Calculated properties

[r2SCAN+rVV10] amorphous B–Al–Si–O–N (15.4 at.% B, 14.9 at.% Al, 11.2 at.% Si, 39.8 at.% O and 18.7 at.% N) (remark: a learned potential made the glass): ρ = 2.518 g/cm3, elastic modulus = 109.378 GPa, ⟨CN_cation⟩ = 3.659, mean nearest-neighbour bond distance = 1.656 Å, ΔEf = -2.242 eV per atom
[r2SCAN+U] rhombohedral Mg4CdZnNiO7 in R3m: mass density = 5.36 g/cm3, decomposition energy (negative if stable) = 53 meV per atom
[r2SCAN meta-GGA] cubic CsVN2 in Fd-3m: mass density = 4.89 g/cm3, decomposition energy (negative if stable) = -198 meV per atom, cohesive energy (E_coh) = 4.69 eV per atom
[r2SCAN meta-GGA] CrB-type LaGa in Cmcm: mass density = 6.18 g/cm3
[HSE06 hybrid DFT] elpasolite Cs2NaYbCl6, +2.4% biaxial strain in the (001) plane: mass density = 3.490 g/cm3, mean NN distance = 2.849 Å, shortest bond length from Cl to its first coordination sphere = 2.574 Å, maximum first-shell bond length around chlorine = 2.902 Å, out-of-plane strain normal to (001) = -1.248 %
[r2SCAN+rVV10] amorphous Si91B9 oxynitride with 55% N (remark: a learned potential made the glass): ρ = 2.706 g/cm3, elastic modulus = 164.010 GPa, ⟨CN_cation⟩ = 3.924, mean nearest-neighbour bond distance = 1.683 Å, ΔEf = -1.769 eV per atom
[r2SCAN+U] BaSrTiF6 in P21: mass density = 4.39 g/cm3, decomposition energy (negative if stable) = 45 meV per atom
[r2SCAN+rVV10] monoclinic Hf7S9 in Cm: mass density = 8.60 g/cm3, cohesive energy (E_coh) = 6.42 eV per atom, N(EF) = 0.349 per eV per atom
[r2SCAN+U] monoclinic MnP3O9 in Cc: mass density = 3.05 g/cm3, decomposition energy (negative if stable) = -27 meV per atom
[r2SCAN meta-GGA] tetragonal ordered FeGa0.2Al0.8 in P4/mmm: mass density = 5.93 g/cm3, decomposition energy (negative if stable) = 5 meV per atom, cohesive energy (E_coh) = 4.28 eV per atom, N(EF) = 0.21 per eV per atom
[r2SCAN+rVV10] tetragonal PtSb2S4 in I4cm: mass density = 5.50 g/cm3, decomposition energy (negative if stable) = 94 meV per atom, cohesive energy (E_coh) = 3.72 eV per atom, N(EF) = 0.02 per eV per atom
[r2SCAN meta-GGA] full-Heusler Co2FeAl, -1.2% uniaxial strain along [001]: mass density = 7.384 g/cm3, mean NN distance = 2.447 Å, shortest bond length from Al to its first coordination sphere = 2.447 Å, maximum first-shell bond length around aluminum = 2.447 Å, mean transverse strain ε_trans = 0.416 %
[r2SCAN+rVV10] hexagonal SrCa2F6 in P-6: mass density = 4.10 g/cm3, decomposition energy (negative if stable) = 33 meV per atom, cohesive energy (E_coh) = 5.55 eV per atom
[r2SCAN+rVV10] amorphous GeSbSe (atomic ratio Ge:Sb:Se = 24:40:36) (remark: a learned potential made the glass): ρ = 5.311 g/cm3, elastic modulus = 27.823 GPa, mean number of nearest neighbours = 2.937, mean nearest-neighbour bond distance = 2.640 Å, ΔEf = -0.041 eV per atom
[r2SCAN+rVV10] amorphous Si–Zr–Hf–Al–O–N (11.3 at.% Si, 10.2 at.% Zr, 9.1 at.% Hf, 7.2 at.% Al, 43 at.% O and 19.3 at.% N) (remark: a learned potential made the glass): ρ = 5.48 g/cm3
[r2SCAN+rVV10] monoclinic CaAl2O4 in P21/m: mass density = 3.66 g/cm3, decomposition energy (negative if stable) = -16 meV per atom, cohesive energy (E_coh) = 6.40 eV per atom; vs experimental value: CaAl2O4 (P21/c): density = 2.972 g/cm³ (298 K)
[r2SCAN meta-GGA] cubic Sc6Ni12Pt4Si7 in F-43m: mass density = 8.24 g/cm3, decomposition energy (negative if stable) = 29 meV per atom, cohesive energy (E_coh) = 5.51 eV per atom, N(EF) = 0.60 per eV per atom
[r2SCAN+rVV10] triclinic Bi3NbO7 in P-1: mass density = 8.03 g/cm3, decomposition energy (negative if stable) = 50 meV per atom, cohesive energy (E_coh) = 4.98 eV per atom
[r2SCAN meta-GGA] Dy3CuO in Cmcm: mass density = 9.45 g/cm3, decomposition energy (negative if stable) = 29 meV per atom, N(EF) = 0.68 per eV per atom
[r2SCAN+rVV10] VO2 in P63/mmc: mass density = 4.50 g/cm3, decomposition energy (negative if stable) = 361 meV per atom, cohesive energy (E_coh) = 5.86 eV per atom, N(EF) = 0.42 per eV per atom; vs experimental value: VO2 (P21/c): density = 4.65 g/cm³ (specific gravity), cohesive energy = 5.96 eV per atom (heats of formation)
[r2SCAN meta-GGA] cubic Y3Ir4Ge13 in Pm-3n: mass density = 9.06 g/cm3
[HSE06 hybrid DFT] monoclinic KAuO2 in C2/m: mass density = 6.529 g/cm3, mean NN distance = 2.190 Å, unit cell dimension a = 7.675 Å, unit-cell parameter b = 3.051 Å, c-axis lattice parameter = 6.839 Å, conventional unit cell angle β = 121.6 degrees; vs experimental value: KAuO2 (Pmmm): density = 7.06 g/cm³ (X-ray powder diffraction)
[r2SCAN meta-GGA] orthorhombic Mn3PtB4 in Pmmm: mass density = 8.80 g/cm3, decomposition energy (negative if stable) = 37 meV per atom, cohesive energy (E_coh) = 5.42 eV per atom, N(EF) = 0.29 per eV per atom
[r2SCAN+rVV10] AcN in P63mc: mass density = 8.12 g/cm3, decomposition energy (negative if stable) = 29 meV per atom, cohesive energy (E_coh) = 5.64 eV per atom
[r2SCAN meta-GGA] tetragonal Nb2Ge in I4/mcm: mass density = 8.40 g/cm3, decomposition energy (negative if stable) = 85 meV per atom, cohesive energy (E_coh) = 6.01 eV per atom, N(EF) = 0.62 per eV per atom
[a learned potential] amorphous Si70Sc22Al8 oxide: ρ = 2.498 g/cm3, total atom concentration = 69.925 atoms/nm³, ⟨CN_cation⟩ = 4.310
[r2SCAN meta-GGA] tetragonal Sr2NiPt3Ge4 in P-4m2: mass density = 9.59 g/cm3
[r2SCAN meta-GGA] cubic TlBi in Pm-3m: mass density = 11.13 g/cm3, decomposition energy (negative if stable) = 145 meV per atom, cohesive energy (E_coh) = 2.06 eV per atom, N(EF) = 0.58 per eV per atom
[r2SCAN meta-GGA] orthorhombic Ti4Mn3Cu in Pmmm: mass density = 6.01 g/cm3
[HSE06 hybrid DFT] cubic CsPCl6 in F-43m: mass density = 2.198 g/cm3, mean NN distance = 2.344 Å, unit cell dimension a = 10.44 Å, avg. NN distance at the P site (6 neighbors) = 2.148 Å
[r2SCAN meta-GGA] trigonal Ta5Ge in P-3c1: mass density = 15.53 g/cm3, decomposition energy (negative if stable) = 45 meV per atom, cohesive energy (E_coh) = 7.45 eV per atom, N(EF) = 0.88 per eV per atom
[r2SCAN meta-GGA] CaAgTl in P-6m2: mass density = 7.78 g/cm3, decomposition energy (negative if stable) = 2 meV per atom, cohesive energy (E_coh) = 2.70 eV per atom, N(EF) = 0.45 per eV per atom